defect chalcopyrite ZnGa₂Se₄, at 300 K / r²SCAN / lattice thermal conductivity (a) 7.8 W/(m K) / lattice thermal conductivity (b) 7.8 W/(m K) / lattice thermal conductivity (c) 11 W/(m K)
Y₅Ge₃ (P6₃/mcm, #193), at 600 K / r²SCAN (remark: metallic, and in good metals electrons carry most of the heat; by r2SCAN, their part is 5.9 W/(m K) at 300 K; the lattice part leaves out scattering by electrons, so may be too high) / lattice thermal conductivity (a) 1.9 W/(m K) / lattice thermal conductivity (b) 1.9 W/(m K) / lattice thermal conductivity (c) 1.8 W/(m K)
NdZnAsO (P4/nmm, #129), at 300 K / r²SCAN / lattice thermal conductivity 6.1 W/(m K) / isotopically pure lattice thermal conductivity 6.2 W/(m K) / lattice thermal conductivity in 100 nm grains 4.3 W/(m K) / lattice thermal diffusivity 3.0 mm²/s / isochoric heat capacity 2.03 MJ/(m³ K) / heat capacity weighted anharmonic linewidth percent of frequency 1.9
CoPdPt₂O₆ (Cmmm, #65), at 300 K / r2SCAN+U / lattice thermal conductivity (a) 24 W/(m K) / lattice thermal conductivity (b) 20 W/(m K) / lattice thermal conductivity (c) 39 W/(m K)
Mg₂GeSe₄ (Pnma, #62), at 300 K / r²SCAN / lattice thermal conductivity (a) 1.9 W/(m K) / lattice thermal conductivity (b) 2.6 W/(m K) / lattice thermal conductivity (c) 3.7 W/(m K)
Y₂BeO₄ (Pnma, #62), at 300 K / r²SCAN / lattice thermal conductivity 4.0 W/(m K) / isotopically pure lattice thermal conductivity 4.1 W/(m K) / lattice thermal conductivity in 100 nm grains 3.0 W/(m K) / lattice thermal diffusivity 1.7 mm²/s / isochoric heat capacity 2.33 MJ/(m³ K) / heat capacity weighted anharmonic linewidth percent of frequency 4.1
ordered CaSe₀.₅S₀.₅ (R-3m, #166), at 600 K / r²SCAN / lattice thermal conductivity (a) 4.6 W/(m K) / lattice thermal conductivity (b) 4.6 W/(m K) / lattice thermal conductivity (c) 4.5 W/(m K)
BaFe(SeO₄)₂ (P-1, #2), at 300 K / r2SCAN+U / lattice thermal conductivity (a) 2.2 W/(m K) / lattice thermal conductivity (b) 2.3 W/(m K) / lattice thermal conductivity (c) 1.6 W/(m K)
SnGe₂O₄ (P4₂/mbc, #135), at 600 K / r²SCAN / lattice thermal conductivity (a) 3.6 W/(m K) / lattice thermal conductivity (b) 3.6 W/(m K) / lattice thermal conductivity (c) 5.6 W/(m K)
Sr₂MgAs₂ (Cmc2₁, #36), at 300 K / r2SCAN+rVV10 / lattice thermal conductivity 2.8 W/(m K) / isotopically pure lattice thermal conductivity 2.8 W/(m K) / lattice thermal conductivity in 100 nm grains 1.9 W/(m K) / lattice thermal diffusivity 2.0 mm²/s / isochoric heat capacity 1.39 MJ/(m³ K) / heat capacity weighted anharmonic linewidth percent of frequency 1.3
Sr₂B₂O₅ (P2₁/c, #14), at 600 K / r²SCAN / lattice thermal conductivity 1.3 W/(m K) / isotopically pure lattice thermal conductivity 1.4 W/(m K) / lattice thermal conductivity in 100 nm grains 1.2 W/(m K) / lattice thermal diffusivity 0.52 mm²/s / isochoric heat capacity 2.59 MJ/(m³ K) / heat capacity weighted anharmonic linewidth percent of frequency 6.6
CaMg2Ti2O7 (Cmc21), at 600 K / r²SCAN / lattice thermal conductivity (a) 2.6 W/(m K) / lattice thermal conductivity (b) 2.9 W/(m K) / lattice thermal conductivity (c) 2.6 W/(m K)
Li₂FeSiO₄ (P2₁/c, #14), at 600 K / r2SCAN+U / lattice thermal conductivity (a) 4.8 W/(m K) / lattice thermal conductivity (b) 3.7 W/(m K) / lattice thermal conductivity (c) 3.6 W/(m K)
BaCu₂SnSeS₃ (P1, #1), at 300 K / r2SCAN+rVV10 / lattice thermal conductivity (a) 1.2 W/(m K) / lattice thermal conductivity (b) 0.94 W/(m K) / lattice thermal conductivity (c) 1.5 W/(m K)
GaAl₂Sb₃ (Cc, #9), at 600 K / r2SCAN+rVV10 / lattice thermal conductivity (a) 17 W/(m K) / lattice thermal conductivity (b) 17 W/(m K) / lattice thermal conductivity (c) 17 W/(m K)
chalcopyrite LiInTe₂ (I-42d, #122), at 300 K / r2SCAN+rVV10 / lattice thermal conductivity (a) 4.0 W/(m K) / lattice thermal conductivity (b) 4.0 W/(m K) / lattice thermal conductivity (c) 5.3 W/(m K)
NiCoGaO4 (P4122), at 300 K / r2SCAN+U / lattice thermal conductivity 48 W/(m K) / isotopically pure lattice thermal conductivity 49 W/(m K) / lattice thermal conductivity in 100 nm grains 15 W/(m K) / lattice thermal diffusivity 16 mm²/s / isochoric heat capacity 3.09 MJ/(m³ K) / heat capacity weighted anharmonic linewidth percent of frequency 0.53
KLaSiSe₄ (P2₁, #4), at 600 K / r2SCAN+rVV10 / lattice thermal conductivity (a) 0.48 W/(m K) / lattice thermal conductivity (b) 0.46 W/(m K) / lattice thermal conductivity (c) 0.30 W/(m K)
Nb₂NiSe₂S₄ (C2/m, #12), at 300 K / r2SCAN+rVV10 / lattice thermal conductivity (a) 2.4 W/(m K) / lattice thermal conductivity (b) 32 W/(m K) / lattice thermal conductivity (c) 11 W/(m K)
Sr₄N₂Se (Cmcm, #63), at 300 K / r²SCAN / lattice thermal conductivity (a) 1.8 W/(m K) / lattice thermal conductivity (b) 0.90 W/(m K) / lattice thermal conductivity (c) 1.3 W/(m K)
VO(AsO4) (P21/c), at 300 K / r2SCAN+rVV10 / lattice thermal conductivity (a) 9.8 W/(m K) / lattice thermal conductivity (b) 2.6 W/(m K) / lattice thermal conductivity (c) 9.6 W/(m K)
CeOCl (P4/nmm, #129), at 300 K / r2SCAN+U / lattice thermal conductivity (a) 6.7 W/(m K) / lattice thermal conductivity (b) 6.7 W/(m K) / lattice thermal conductivity (c) 2.1 W/(m K)
defect chalcopyrite CdGa2S4 (I-4), at 300 K / r²SCAN / lattice thermal conductivity (a) 7.3 W/(m K) / lattice thermal conductivity (b) 7.3 W/(m K) / lattice thermal conductivity (c) 7.2 W/(m K)
MgNb₂O₆ (Pbcn, #60), at 600 K / r²SCAN / lattice thermal conductivity 3.3 W/(m K) / isotopically pure lattice thermal conductivity 3.3 W/(m K) / lattice thermal conductivity in 100 nm grains 2.8 W/(m K) / lattice thermal diffusivity 1.0 mm²/s / isochoric heat capacity 3.34 MJ/(m³ K) / heat capacity weighted anharmonic linewidth percent of frequency 3.9